Calculated properties

Calculations on BaSm2Sc2O7 (space group P42/mnm) with HSE06 (remark: 4f levels left out) yield a calculated energy band gap of 5.2 eV. With r²SCAN+U, we obtain for FrNi(CO3)2 (space group R-3) a formation energy from the elements of -1.5 eV per atom. Calculations on InTa4Te6Se2 (space group Imm2) with r²SCAN+rVV10 yield a convex hull distance ΔE_hull of 4 meV per atom, a cohesive energy E_c of 4.88 eV per atom, a crystallographic density D_x of 8.43 g/cm3 and a ΔE_f with SOC of -0.537 eV per atom. With r2SCAN, we obtain for YAsP4(100) surface (space group P21/m) (Y-terminated, with As beneath) an energy of occupied surface states above the valence band maximum of 0.33 eV and a scalar surface stress ½ Tr f (positive if tensile) of -1.4 N/m.